* La$_3$Al$_2$TiO$_9$ (space group C2/m): r2SCAN+U distance to the convex hull 37 meV per atom, mass per unit volume 6.44 g/cm^3